DFT results

When Hf4CTe5 (C2/m) is calculated with r²SCAN, the energy above hull is 101 meV/atom, the cohesive energy is 5.32 eV/atom, the states at Fermi level is 0.46 per eV per atom, the unenhanced Sommerfeld coefficient is 10.9 mJ/(mol K²), the density is 9.09 g/cm³ and the formation energy with spin-orbit coupling is -0.879 eV/atom. We ran r²SCAN on HfZrC (C2/m) and found that its energy above hull is 41 meV/atom, its cohesive energy is 7.28 eV/atom, its states at Fermi level is 0.58 per eV per atom, its unenhanced Sommerfeld coefficient is 4.11 mJ/(mol K²), its density is 9.27 g/cm³ and its formation energy with spin-orbit coupling is -0.725 eV/atom. When Ba5AlI5 (C2/m) is calculated with r²SCAN+rVV10, the energy above hull is 39 meV/atom, the cohesive energy is 3.48 eV/atom, the states at Fermi level is 0.27 per eV per atom, the unenhanced Sommerfeld coefficient is 7.0 mJ/(mol K²), the density is 4.28 g/cm³ and the formation energy with spin-orbit coupling is -1.456 eV/atom. We ran r²SCAN on Ag7Zn2GaSn2 (Cmmm) and found that its energy above hull is 109 meV/atom, its cohesive energy is 2.62 eV/atom, its states at Fermi level is 0.32 per eV per atom, its unenhanced Sommerfeld coefficient is 8.9 mJ/(mol K²), its density is 8.93 g/cm³ and its formation energy with spin-orbit coupling is 0.083 eV/atom. We ran r²SCAN on ScNiPt4Ga2 (P4/mmm) and found that its energy above hull is 82 meV/atom, its cohesive energy is 5.40 eV/atom, its states at Fermi level is 0.36 per eV per atom, its unenhanced Sommerfeld coefficient is 6.80 mJ/(mol K²), its density is 14.46 g/cm³ and its formation energy with spin-orbit coupling is -0.738 eV/atom. When ThReBr (P-3m1) is calculated with r²SCAN+rVV10, the energy above hull is 0.0 meV/atom, the cohesive energy is 6.20 eV/atom, the states at Fermi level is 0.51 per eV per atom, the unenhanced Sommerfeld coefficient is 3.60 mJ/(mol K²), the density is 9.77 g/cm³ and the formation energy with spin-orbit coupling is -0.906 eV/atom. When PaTe2Cl2 (C2/m) is calculated with r²SCAN+rVV10, the energy above hull is 28 meV/atom, the cohesive energy is 4.37 eV/atom, the states at Fermi level is 0.41 per eV per atom, the unenhanced Sommerfeld coefficient is 4.80 mJ/(mol K²), the density is 6.05 g/cm³ and the formation energy with spin-orbit coupling is -1.480 eV/atom. When Au4SnSb2 (C2/c) is calculated with r²SCAN, the energy above hull is 56 meV/atom, the cohesive energy is 3.16 eV/atom, the states at Fermi level is 0.32 per eV per atom, the unenhanced Sommerfeld coefficient is 5.25 mJ/(mol K²), the density is 12.29 g/cm³ and the formation energy with spin-orbit coupling is -0.005 eV/atom. When PdAgZn4 (Cmmm) is calculated with r²SCAN, the energy above hull is 49 meV/atom, the cohesive energy is 2.36 eV/atom, the states at Fermi level is 0.23 per eV per atom, the unenhanced Sommerfeld coefficient is 3.24 mJ/(mol K²) and the density is 9.13 g/cm³. When AgAu2Al2 (P4/mbm) is calculated with r²SCAN, the energy above hull is 112 meV/atom, the cohesive energy is 3.60 eV/atom, the states at Fermi level is 0.28 per eV per atom, the unenhanced Sommerfeld coefficient is 3.25 mJ/(mol K²), the density is 10.89 g/cm³ and the formation energy with spin-orbit coupling is -0.242 eV/atom. We ran r²SCAN on Sr2YIrO6 (Fm-3m) and found that its energy above hull is 33 meV/atom, its cohesive energy is 5.76 eV/atom, its states at Fermi level is 0.28 per eV per atom, its unenhanced Sommerfeld coefficient is 6.6 mJ/(mol K²), its density is 6.57 g/cm³ and its formation energy with spin-orbit coupling is -2.586 eV/atom. When ordered SrGe0.25Si0.75 (Pmm2) is calculated with r²SCAN, the energy above hull is 4 meV/atom, the cohesive energy is 3.72 eV/atom, the states at Fermi level is 0.27 per eV per atom, the unenhanced Sommerfeld coefficient is 1.28 mJ/(mol K²) and the density is 3.77 g/cm³.